Simulation summary

Compound	Symmetry	Method	Volume of the conventional unit cell (Z = 1) [Å³]
C$_{16}$H$_{16}$N$_2$Se$_4$	P$\bar{1}$, No. 2	rVV10	422.2